1. intermetallic ZrRu2 [Fd-3m, No. 227]: DFT (r2SCAN) unscreened free-carrier plasma energy ħω_p 2.58 eV, smallest principal value of unscreened ħω_p 2.53 eV, energy of the lowest plasmon mode 10.22 eV, plasmonic quality factor −ε_1/ε_2 at 633 nm 0.23, solar absorptance α_s (opaque) 29 %, luminous transmittance T_lum for a 10 nm thin film 8 %